Computed values

When Ca2Ti2S3O3 (Fmm2, No. 42) is calculated with HSE06, the cell volume V is 639.9 Å³ and the number of formula units Z is 4. We ran r²SCAN on InAgZn (P-6m2, No. 187) and found that its cell volume V (Z = 1) is 58.01 Å³. When GaSe (C2/m) is calculated with r²SCAN+rVV10, the cell volume V (16 atoms) is 411.8 Å³. When LiBa2AgAs2 (P-6m2) is calculated with r²SCAN+rVV10, the cell volume V is 162.8 Å³ and the number of formula units Z is 1. When SnGe3SSe3 (Cm, No. 8) is calculated with PBEsol, the cell volume V is 358.4 Å³ and the number of atoms in the cell is 16. When Y2AsN (P4/mmm, No. 123) is calculated with MACE-MPA-0 (machine-learned potential), the cell volume V (4 atoms) is 80.44 Å³. When Li2ZnSiSe4 (I-4) is calculated with LDA, the cell volume V is 345.4 Å³ and the number of formula units Z is 2. When MgHfSi (P6_3/mmc, No. 194) is calculated with PBEsol, the cell volume V is 104.0 Å³ and the number of formula units Z is 2. We ran PBEsol on ordered Si0.5Sn0.5 (P6_3/mmc, No. 194) and found that its cell volume V is 87.45 Å³, its number of atoms in the cell is 4 and its volume per atom is 21.86 Å³. We ran PET-OMat-S (machine-learned potential) on Rb2Mg2SbBi (P4mm, No. 99) and found that its cell volume V is 216.1 Å³ and its number of formula units Z is 1. When RbLiCdS2 (P3m1, No. 156) is calculated with PET-MAD-S 1.6 (machine-learned potential), the cell volume V is 123.1 Å³, the number of formula units Z is 1 and the volume per atom is 24.62 Å³. When Hf2TiNb3O9N3 (P21) is calculated with HSE06, the cell volume V (36 atoms) is 376.9 Å³. When GaBP2 (P-4m2, No. 115) is calculated with PET-OMAD-S (machine-learned potential), the cell volume V (4 atoms) is 61.66 Å³ and the volume per atom is 15.41 Å³. When Mg2LaYNi4Ga4 (C2/m, No. 12) is calculated with PBEsol, the cell volume V (Z = 2) is 406.5 Å³. When Mn3NbO8 (Cmmm, No. 65) is calculated with r²SCAN, the cell volume V is 241.9 Å³ and the number of atoms in the cell is 24. We ran rev-vdW-DF2 on MgAl2Te4 (P6_3mc, No. 186) and found that its cell volume V is 435.7 Å³ and its number of atoms in the cell is 14. We ran r²SCAN on SrCuZnF7 (P2_1, No. 4) and found that its cell volume V is 488.0 Å³ and its number of atoms in the cell is 40. We ran PBEsol on In2AlP2As (P3m1, No. 156) and found that its cell volume V is 147.0 Å³ and its number of formula units Z is 1. When UOS (P4/nmm) is calculated with PBE, the cell volume V (6 atoms) is 97.08 Å³ and the volume per atom is 16.18 Å³. When Li2AgSb (F-43m) is calculated with LDA, the cell volume V is 273.5 Å³ and the number of formula units Z is 4. When Ti2NbSiGe5 (C2, No. 5) is calculated with HSE06, the cell volume V is 277.7 Å³ and the number of formula units Z is 2. We ran PBEsol on Ge9Si (I-4, No. 82) and found that its cell volume V is 453.0 Å³ and its number of formula units Z is 2. When Zr3Se3S2Te (P1, No. 1) is calculated with r²SCAN+rVV10, the cell volume V (9 atoms) is 234.4 Å³. We ran r²SCAN on Cu2Se (Pn-3m) and found that its cell volume V (6 atoms) is 138.7 Å³ and its volume per atom is 23.12 Å³.